| Crystal | Space group | Functional | Result |
|---|---|---|---|
| CaAl₁₁ | No. 141 | r2SCAN | convex hull distance ΔE_hull 52 meV per atom; cohesive energy per atom 3.50 eV/atom; density of states at the Fermi level 0.46 per eV per atom; band-structure Sommerfeld coefficient γ_band 13.1 mJ/(mol K²); density 2.57 g/cm3 |
| La₃Ni₂Zn₇ | No. 166 | r2SCAN | convex hull distance ΔE_hull 76 meV per atom; cohesive energy per atom 2.94 eV/atom; density of states at the Fermi level 0.46 per eV per atom; band-structure Sommerfeld coefficient γ_band 13.0 mJ/(mol K²); density 7.40 g/cm3 |
| CuC5O2N2H3Br | Pmc21 | r²SCAN+rVV10 | convex hull distance ΔE_hull 249 meV per atom; cohesive energy per atom 5.01 eV/atom; density of states at the Fermi level 0.12 per eV per atom; band-structure Sommerfeld coefficient γ_band 3.8 mJ/(mol K²); density 2.64 g/cm3 |
| LuCuAs₂ | No. 129 | r2SCAN | convex hull distance ΔE_hull 6 meV per atom; cohesive energy per atom 4.33 eV/atom; density of states at the Fermi level 0.20 per eV per atom; band-structure Sommerfeld coefficient γ_band 1.84 mJ/(mol K²); density 9.01 g/cm3 |
| La₆Ag₃Zn | No. 11 | r2SCAN | convex hull distance ΔE_hull 32 meV per atom; cohesive energy per atom 3.57 eV/atom; density of states at the Fermi level 0.96 per eV per atom; band-structure Sommerfeld coefficient γ_band 22.7 mJ/(mol K²); density 6.85 g/cm3 |
| SrNiAs₂ | No. 63 | r2SCAN | convex hull distance ΔE_hull 0.0 meV per atom; cohesive energy per atom 3.86 eV/atom; density of states at the Fermi level 0.33 per eV per atom; band-structure Sommerfeld coefficient γ_band 3.12 mJ/(mol K²); density 6.15 g/cm3 |
| ZrRhAu | I4mm | r2SCAN | convex hull distance ΔE_hull 40 meV per atom; cohesive energy per atom 5.57 eV/atom; density of states at the Fermi level 0.69 per eV per atom; band-structure Sommerfeld coefficient γ_band 4.86 mJ/(mol K²); density 12.31 g/cm3; formation energy per atom including spin-orbit coupling -0.737 eV/atom |
| Hf2CoRu5B2 | P4/mbm | r2SCAN | convex hull distance ΔE_hull 0.0 meV per atom; cohesive energy per atom 6.70 eV/atom; density of states at the Fermi level 0.40 per eV per atom; band-structure Sommerfeld coefficient γ_band 9.5 mJ/(mol K²); density 12.01 g/cm3; formation energy per atom including spin-orbit coupling -0.566 eV/atom |